DFT results

Ca7Sb3O2 (I4/mmm) was studied in r2SCAN, where its field gradient Vzz (O) equals 1.41 ×10²¹ V/m², its field gradient's asymmetry (O) equals 0.00, its quadrupole coupling size (O) equals 0.875 MHz and its highest NQR line (O) equals 0.263 MHz. Ti3Ir2Zn2 (Cmmm, #65) was studied in r2SCAN, where its field gradient Vzz (Zn) equals 7.74 ×10²¹ V/m², its field gradient's asymmetry (Zn) equals 0.30, its quadrupole coupling size (Zn) equals 22.8 MHz and its highest NQR line (Zn) equals 6.74 MHz.